Simulation summary

[r2SCAN meta-GGA] LBO (LiB3O5): shear modulus = 49.3 GPa, Young's modulus = 125 GPa, Poisson ratio = 0.26, density = 2.48 g/cm³, hydrostatic bulk modulus = 86.5 GPa, universal anisotropy index = 1.8; vs lab value: density = 2.474 g/cm³ (single crystal)
[r2SCAN meta-GGA] tetragonal yttrium manganese phosphide (YMn4P2) (space group P42/mnm): shear modulus = 78.3 GPa, Young's modulus = 181 GPa, Poisson ratio = 0.16, density = 6.03 g/cm³, hydrostatic bulk modulus = 86.5 GPa, universal anisotropy index = 0.28